{"formula": "hexagonal Th2NiP2", "sg": "P6_3/mmc", "case": "(10-10)-oriented surface, without spin polarization", "xc": "r²SCAN", "γ_surf [J m-2]": 1.6}
{"formula": "RbNdTe2", "sg": "R-3m", "xc": "r²SCAN+rVV10", "Pugh's ratio B/G": 1.66, "compressional wave velocity [km s⁻¹]": 3.23, "shear-wave speed cs [km s⁻¹]": 1.87, "average sound velocity [km s⁻¹]": 2.07, "Debye temperature TD [K]": 182, "amorphous limit of the lattice thermal conductivity [W m-1 K-1]": 0.34}
{"formula": "amorphous Ta71Zr17Hf12 oxide", "xc": "r²SCAN+rVV10", "remark": "a learned potential made the glass", "density [g cm⁻³]": 7.451, "Young's modulus (Y) [GPa]": 105.043, "average number of nearest neighbors per cation": 5.916, "mean nearest-neighbour bond distance [Å]": 2.018, "ΔEf [eV/atom]": -3.195}
{"formula": "triclinic Pb3Bi2F12", "sg": "P1", "xc": "r²SCAN", "avg. Bader charge (Pb) [e]": 1.63, "avg. Bader charge (Bi) [e]": 2.27, "avg. Bader charge (F) [e]": -0.78}
{"formula": "monoclinic CuInW2O8", "sg": "C2/c", "case": "600 K", "xc": "r²SCAN", "lattice thermal conductivity along the a axis within a single 100 nm grain [W m-1 K-1]": 1.6, "lattice contribution to the thermal conductivity along b within one grain of size 100 nm [W m-1 K-1]": 1.2, "grain-interior phonon thermal conductivity parallel to c at 100 nm grain size [W m-1 K-1]": 2.4}
{"formula": "orthorhombic Ta2AuAl", "sg": "Pmmm", "xc": "r²SCAN", "Vzz at the Ta nucleus [×10²¹ V/m²]": 13.9, "Ta NQCC (absolute value) [MHz]": 1062, "highest Ta NQR frequency [MHz]": 228, "Vzz at the Al nucleus [×10²¹ V/m²]": -2.53, "Al quadrupolar asymmetry parameter ηQ": 0.21}
{"formula": "tetragonal HfWN2", "sg": "P4/mmm", "case": "without spin polarization", "xc": "r²SCAN", "mean atomic volume [Å³ per atom]": 11}
{"formula": "trigonal NaZnCrCl6", "sg": "P-31c", "xc": "r²SCAN+U", "conduction-band effective mass parallel to the ab plane [mₑ]": 25, "electron m* (∥ c) [mₑ]": 20}
{"formula": "monoclinic HfO2", "sg": "P21/c", "case": "O vacancy, site 4e at 0.43 0.17 0.66", "xc": "r²SCAN with HSE06 band edges", "remark": "further charges may be stable", "number of unpaired electrons per defect of charge +2": 0.00, "number of unpaired electrons per defect of charge +1": 1, "number of unpaired electrons per defect of charge 0": 0.00, "number of unpaired electrons per defect of charge -1": 1, "number of unpaired electrons per defect of charge -2": 0.00}
{"formula": "Ni2HfGeO6", "sg": "R3", "case": "at 300 K", "xc": "r²SCAN+U", "size of cubic forces relative to harmonic forces in per cent for classical thermal motion": 14, "% of heat-carrying phonon scattering from 4ph processes": 3, "wave-like tunneling share of κL in percent": 2}
{"formula": "Ta2O5", "sg": "Cm", "case": "S on O's site, site 2a at 0.59 0 0.37, in the growth that favours it most", "xc": "r²SCAN with HSE06 band edges", "remark": "further charges may be stable", "formation energy E_f of the defect with charge +4 for a Fermi level at the top of the valence band [eV]": -8.41, "formation energy E_f of the defect with charge +3 for a Fermi level at the top of the valence band [eV]": -5.94, "formation energy E_f of the defect with charge +2 for a Fermi level at the top of the valence band [eV]": -3.63, "formation energy E_f of the defect with charge +1 for a Fermi level at the top of the valence band [eV]": -1.36, "formation energy E_f of the defect with charge 0 for a Fermi level at the top of the valence band [eV]": 0.14}
{"formula": "rhombohedral Sc2NiIr3", "sg": "R-3m", "xc": "r²SCAN", "number of electrons in occupied 3d states per Sc atom": 1.8, "EF-referenced center of mass of the occupied Sc 3d partial DOS [eV]": -2.66, "number of electrons in occupied 3d states per Ni atom": 8.8, "EF-referenced center of mass of the occupied Ni 3d partial DOS [eV]": -2.23, "number of electrons in occupied 5d states per Ir atom": 8.0, "EF-referenced center of mass of the occupied Ir 5d partial DOS [eV]": -3.35}
{"formula": "scheelite-type CaMoO4", "xc": "HSEsol", "ΔHf [eV/atom]": -2.6, "experiment": "formation enthalpy = -1541.4 kJ/mol, or -2.6626 eV/atom (single crystal, 298 K)"}
{"formula": "orthorhombic Zn2I3Br", "sg": "Pmm2", "xc": "r²SCAN+rVV10", "number of electrons in occupied 3d states per Zn atom": 10, "zinc 3d band centre (filled states only, valence band top at zero) [eV]": -6.47, "number of electrons in occupied 5p states per I atom": 5.5, "iodine 5p band centre (filled states only, valence band top at zero) [eV]": -1.86, "number of electrons in occupied 4p states per Br atom": 5.6, "bromine 4p band centre (filled states only, valence band top at zero) [eV]": -2.56}
{"formula": "Ag2ScTe3", "sg": "C2/m", "xc": "r²SCAN+rVV10", "plasma frequency ωp [eV]": 2.38, "rms electron group velocity at EF [×10⁵ m/s]": 3.84, "figure of merit ρ0λ [×10⁻¹⁶ Ω m²]": 34.4, "lowest plasma frequency ωp [eV]": 1.67, "maximum plasma frequency [eV]": 3.32, "figure of merit ρλ along the optimal transport axis [×10⁻¹⁶ Ω m²]": 17.9}
{"formula": "monoclinic BeCuGaS3", "sg": "Cm", "xc": "PBEsol", "bulk elastic modulus [GPa]": 91}